Within the study of adsorption in HSE06 (starting from r²SCAN's structures), the (0001) surface of WRh3 (space group P63/mmc) is found to have a HSE06 adsorption energy of H of -0.929 eV.